First-principles data

At the r²SCAN level, TiB2O5 [P2_1/c, #14] shows a cell volume V of 253.8 Å³, a number of atoms in the cell of 32 and a volume per atom of 7.930 Å³.
At the r²SCAN+rVV10 level, SiO(NO3)2 [Fmmm, #69] shows a cell volume V (Z = 4) of 588.8 Å³.
According to PBEsol, LaPdSn4 [Cmcm, #63] has a cell volume V (24 atoms) of 597.2 Å³ and a volume per atom of 24.88 Å³.
According to PBEsol, Pu2SOF2 [I222, #23] has a cell volume V (24 atoms) of 397.5 Å³.
At the PET-OMat-S (machine-learned potential) level, HfTi2VO8 [P2] shows a cell volume V (12 atoms) of 147.6 Å³ and a volume per atom of 12.30 Å³.
According to r²SCAN, Sr3Mn2O5 [Cmmm, #65] has a cell volume V of 281.1 Å³, a number of atoms in the cell of 20 and a volume per atom of 14.06 Å³.
According to PBEsol, Cd4SnS5 [I4/mmm] has a cell volume V (Z = 2) of 409.7 Å³.
At the HSE06 level, Ga4AlAs2Sb3 [Imm2] shows a cell volume V of 529.1 Å³ and a number of formula units Z of 2.
According to r²SCAN, Li2Cu2ZnTe3 [P6_3mc, #186] has a cell volume V of 341.4 Å³, a number of atoms in the cell of 16 and a volume per atom of 21.34 Å³.
According to PBEsol, YCo2Si2 [I4/mmm, #139] has a cell volume V of 142.1 Å³, a number of formula units Z of 2 and a volume per atom of 14.21 Å³.
At the BEEF-vdW level, ZrWSn2Se8 [C2/m, #12] shows a cell volume V of 667.4 Å³ and a number of formula units Z of 2.
According to r²SCAN, Zr6BiSb2O6 [Fmmm] has a cell volume V (Z = 4) of 958.4 Å³.
At the r²SCAN+rVV10 level, BeNiHfS4 [P3m1, #156] shows a cell volume V (Z = 11) of 1351 Å³.
At the PBE level, GaAl2As3 [Imm2, #44] shows a cell volume V (Z = 2) of 284.6 Å³.
According to PBEsol, K2NiF4-type Ba2ZrO4 has a cell volume V (14 atoms) of 234.9 Å³.
At the PET-MAD-S 1.6 (machine-learned potential) level, Ti2C [P-3m1, #164] shows a cell volume V (Z = 1) of 39.69 Å³.
According to PBEsol, Au2In4Ag3Sn [Amm2, #38] has a cell volume V of 409.5 Å³ and a number of atoms in the cell of 20.
At the r²SCAN+rVV10 level, HgInCl4 [P-1, #2] shows a cell volume V of 328.3 Å³, a number of formula units Z of 2 and a volume per atom of 27.36 Å³.
According to r²SCAN, Ni2Pd2Zn3 [R-3m] has a cell volume V (hexagonal axes, 21 atoms) of 269.0 Å³.
At the PBE level, Al3GaPAs2Sb [Cm] shows a cell volume V of 390.6 Å³ and a number of formula units Z of 2.
At the r²SCAN+rVV10 level, Th2TlC2Te2 [P2_1/c, #14] shows a cell volume V of 367.6 Å³ and a number of formula units Z of 2.
At the r²SCAN level, Li2ZnBe3B2O8 [P-4] shows a cell volume V (16 atoms) of 120.0 Å³ and a volume per atom of 7.500 Å³.
At the SevenNet-l3i5 (machine-learned potential) level, Mg4N [Pm-3m, #221] shows a cell volume V (Z = 1) of 82.90 Å³.
At the r²SCANh level, NaAu3Ga4S8 [C2] shows a cell volume V of 1513 Å³ and a number of atoms in the cell of 64.